With HSE06 hybrid DFT, we obtain for a Ba-for-K substitution in K2AlF5·H2O (space group Cmcm, No. 63) a transition level above valence band (+1/-1) of 6.94 eV and a transition level below conduction band (+1/-1) of 1.42 eV.
With HSE06 hybrid DFT, we obtain for an Al vacancy in La4Al2O9 (space group P2_1/c, No. 14) (on the 4e position, fractional coordinates 0.15, 0.19, 0.62) a transition level above valence band (+3/+2) of 0.76 eV, a transition level below conduction band (+3/+2) of 4.96 eV, a transition level above valence band (+2/+1) of 1.38 eV, a transition level below conduction band (+2/+1) of 4.33 eV, a transition level above valence band (+1/0) of 1.76 eV and a transition level below conduction band (+1/0) of 3.96 eV.
With HSE06 hybrid DFT, we obtain for Hf vacancy in HfSiO4 (space group I41/amd) (remark: v_Hf(-4) may not be converged) a transition level above valence band (-2/-4) of 2.14 eV and a transition level below conduction band (-2/-4) of 5.10 eV.
Calculations on a Mg-for-Al substitution in ordered Ga0.5Al0.5N (space group Pmc2_1, No. 26) with HSE06 hybrid DFT (remark: further charges may be stable) yield a transition level above valence band (0/-1) of 0.50 eV and a transition level below conduction band (0/-1) of 3.88 eV.
With HSE06 hybrid DFT, we obtain for Al on Zn's site in Cd2ZnO3 (space group Imm2) (remark: further charges may be stable) a transition level above valence band (+1/0) of 1.25 eV and a transition level below conduction band (+1/0) of 0.01 eV.
With HSE06 hybrid DFT, we obtain for a Zn vacancy in ordered Mg0.25Cd0.5Zn0.25Se (space group I-4, No. 82) (remark: further charges may be stable) a transition level above valence band (+2/0) of 0.49 eV, a transition level below conduction band (+2/0) of 1.74 eV, a transition level above valence band (0/-2) of 1.01 eV and a transition level below conduction band (0/-2) of 1.22 eV.
Calculations on an In-for-Cd substitution in ordered Cd0.75Zn0.25Te (space group P-43m, No. 215) with HSE06 hybrid DFT yield a transition level above valence band (+1/0) of 1.70 eV and a transition level below conduction band (+1/0) of 0.01 eV.
With r²SCAN with HSE06 band edges, we obtain for Ga vacancy in AgGaS2 (space group Pna21) (remark: further charges may be stable) a transition level above valence band (-2/-3) of 1.75 eV and a transition level below conduction band (-2/-3) of 0.63 eV.